First-principles data

r2SCAN+rVV10 gives U2SeS3 (R-3m) a cell volume (hexagonal axes) of 992.2 Å³, a number of formula units Z of 6 and a volume per atom of 27.56 Å³.
r2SCAN predicts that CaO6 (Fddd) has a cell volume of 856.2 Å³, a number of formula units Z of 8 and a volume per atom of 15.29 Å³.
SevenNet-l3i5 (machine-learned potential) gives Ge9Sn2C (Cm) a cell volume of 1119 Å³ and a number of atoms in the cell of 48.
RPBE gives body-centered cubic gold a cell volume (2 atoms) of 37.07 Å³.
MACE-MPA-0 (machine-learned potential) predicts that Rh2O3(II)-type gallium sesquioxide has a cell volume of 194.3 Å³ and a number of atoms in the cell of 20.
r2SCAN predicts that Cd2BeSeTe2 (Imm2) has a cell volume of 342.5 Å³ and a number of formula units Z of 2.
r2SCAN+rVV10 gives hexagonal boron nitride a cell volume (4 atoms) of 35.32 Å³ and a volume per atom of 8.830 Å³.
PBEsol gives CdN6 (C2) (remark: doubtful: two programs disagree under PBEsol) a cell volume of 408.9 Å³, a number of atoms in the cell of 28 and a volume per atom of 14.60 Å³.
r2SCAN predicts that B20 manganese monogermanide has a cell volume of 114.5 Å³ and a number of formula units Z of 4.
PBEsol gives NaCl-type gallium mononitride a cell volume (Z = 4) of 75.30 Å³.
MACE-MPA-0 (machine-learned potential) gives Pd2HgAg (C2/m) a cell volume of 138.7 Å³ and a number of formula units Z of 2.
r2SCAN+U predicts that Ac3FeAl2O9 (C2/m) has a cell volume (60 atoms) of 713.4 Å³.